Computed values

compound & symmetry & system & method & remark & result \\
\hline
RbBr (100)/Ag₂BaSnS₄ (001) & - & - & r2SCAN+rVV10 & - & W_sep 0.278 J/m²; d_min (film–substrate) 3.22 Å; dipole potential step across the interface -0.705 eV \\
ZrRuNiAl & F-43m & - & LDA & - & softest optical mode frequency at q = 0 (negative if unstable) 172.4 cm⁻¹ \\
Nb₂F₅ & Im3̄m & - & r²SCAN & - & mean force-constant self-term for Nb 458 N/m; mean force-constant self-term for F 137 N/m \\
(331̄)-oriented ZnCd₂Te₃ surface & Cc & outermost layer ZnCd2Te3, subsurface ZnCd2Te3, from the bulk band edges & r2SCAN+rVV10 & - & surface electron affinity (EA) 4.14 eV \\
La2Pt5Si & Imm2 & - & r²SCAN & - & Si 3p orbital occupancy per atom 2.8; Si 3p-band center vs. EF (occupied states) -4.36 eV \\
ZnPd₃ & Pm3̄m & - & r²SCAN & - & Im ε_inter at ħω = 3 eV 9.7; Im ε_inter at ħω = 5 eV 5.3 \\
Np₂KRb₃Te₆ & C2/m & - & r2SCAN+rVV10 & - & net magnetization 0.00 μB/atom \\
TlAc2PaS6 & R3 & - & r2SCAN+rVV10 & - & Pa–S nearest-neighbor distance 2.65 Å; Ac–S nearest-neighbor distance 2.93 Å; Tl–S nearest-neighbor distance 3.03 Å \\
InAg₃Sr₂ & Cm & - & HSE & - & mean atomic volume 27.5 Å^3/atom \\
Ti2Sn3S7Se3 & P3m1 & - & MACE-MPA-0+D3(BJ) (machine-learned potential) & without LO-TO splitting & highest optical phonon frequency at Γ 362 cm⁻¹ \\
Li4RhIn & P21/m & - & r²SCAN & - & 400–700 nm absorption cross section per volume of a sphere in water in the small-particle limit 24 μm²/μm³; 700–1350 nm absorption cross section per volume of a sphere in water in the small-particle limit 5.7 μm²/μm³ \\
ZnZrY₂ & P4/mmm & - & r²SCAN & - & maximum ρλ over the transport axes 39.8 ×10⁻¹⁶ Ω m² \\